Computed values

crystal	method	interface energy per unit area [J m⁻²]
La₂Ni₃ contact on CdSe(101̄0)	DFT-r2SCAN	-1.90
GdSi contact on CdZnTe₂(001)	DFT-r2SCAN	-0.43